{"compound": "Pr3Pt4", "space_group": "R-3", "method": "DFT (r2SCAN)", "free-carrier plasma frequency [eV]": 2.64, "rms Fermi velocity ⟨v_F²⟩^(1/2) [×10⁵ m/s]": 3.67, "ρ0λ product [×10⁻¹⁶ Ω m²]": 28.7, "plasma frequency along the direction where it is lowest [eV]": 2.27, "ħω_p (max) [eV]": 3.25, "best-axis ρλ [×10⁻¹⁶ Ω m²]": 20.5}